trigonal sodium chromium telluride (NaCrTe2) in P-3m1, #164
functional: DFT-PBE
density: 5.15 g/cm³
energy above competing phases: -23 meV/atom
cohesive energy: 3.02 eV/atom